Computed values

r²SCAN gives rhombohedral Fe$_3$Ni (R$\bar{3}$m) a K$_0$ of 189 GPa.
GGA-PBEsol gives monoclinic Sc$_5$Sn$_4$ (C2/m) a K$_0$ of 75 GPa.